Calculated properties

With r2SCAN+D3(BJ), we obtain for a 2D slab of MoTe2 (molybdenum ditelluride) in P21/m, no. 11 (1 layer) a cleavage energy of 0.41 J/m2.

With PBEsol, we obtain for NaCl (sodium chloride) (+1.5% biaxial strain in the (001) plane) (remark: doubtful) a minimum optical phonon frequency ω_min at the Γ point (imaginary modes negative) of 149.7 cm⁻¹.

With r2SCAN+rVV10, we obtain for LiCAF (LiCAF) a magnetic moment of 0.00 Bohr magnetons per atom.

With r2SCAN+rVV10, we obtain for Y2ScSi2 in P4/mbm, no. 127 a V/N of 22.1 Å³ per atom.